Simulation summary

At the r2SCAN+U level, Na<sub>3</sub>Yb<sub>2</sub>CrO<sub>6</sub> [C2/m, #12] shows a cell volume of 292.6 Å³, a number of formula units Z of 2 and a volume per atom of 12.19 Å³. At the vdW-DF3-opt2 level, Nb<sub>3</sub>N<sub>2</sub> [R-3c, #167] shows a conventional cell volume (hexagonal axes, 30 atoms) of 370.8 Å³. According to r2SCAN, Sr<sub>2</sub>Fe<sub>3</sub>O<sub>6</sub>Te [I4/mmm, #139] has a volume of the conventional unit cell (48 atoms) of 944.2 Å³. At the PBEsol level, Pt<sub>4</sub>Ag [I4/m, #87] shows a volume of the conventional unit cell (10 atoms) of 152.6 Å³ and a volume per atom of 15.26 Å³. According to r2SCAN, Zr<sub>3</sub>Au<sub>5</sub> [P4/mmm, #123] has a cell volume of 152.6 Å³ and a number of atoms in the cell of 8. According to r2SCAN, YCrO<sub>4</sub> [I4<sub>1</sub>/amd, #141] has a conventional cell volume (24 atoms) of 316.1 Å³. According to SG4, Ag2GeS2Te [Imm2] has a unit cell volume (Z = 2) of 291.1 Å³ and a volume per atom of 24.26 Å³. At the r2SCAN level, filled β-Mn-type Mo<sub>3</sub>Re<sub>2</sub>C shows a unit cell volume of 328.6 Å³, a number of formula units Z of 4 and a volume per atom of 13.69 Å³. At the r2SCAN level, CdGa<sub>2</sub>S<sub>4</sub> [P-3m1, #164] shows a cell volume (Z = 1) of 155.5 Å³. At the PBE level, wurtzite GaN [P6<sub>3</sub>mc, #186] shows a conventional cell volume of 48.63 Å³, a number of atoms in the cell of 4 and a volume per atom of 12.16 Å³. At the r2SCAN level, Li<sub>4</sub>P [P-6m2, #187] shows a volume of the conventional unit cell of 83.15 Å³ and a number of formula units Z of 1. At the SevenNet-0 (machine-learned potential) level, ZrVMnOs [F-43m, #216] shows a unit cell volume of 245.4 Å³ and a number of formula units Z of 4. According to PBEsol, CaBSnN [P4/nmm, #129] has a conventional cell volume (8 atoms) of 137.3 Å³. At the BEEF-vdW level, ordered Cd<sub>0.25</sub>Zn<sub>0.5</sub>Hg<sub>0.25</sub>Se<sub>0.25</sub>Te<sub>0.75</sub> [Cm, #8] shows a cell volume of 514.7 Å³, a number of atoms in the cell of 16 and a volume per atom of 32.17 Å³. At the PBEsol level, ZrGeO<sub>4</sub> [R-3m, #166] shows a cell volume (hexagonal axes) of 179.4 Å³, a number of atoms in the cell of 18 and a volume per atom of 9.968 Å³. According to OFR2, YB [R-3m, #166] has a unit cell volume (hexagonal axes) of 203.3 Å³ and a number of atoms in the cell of 12.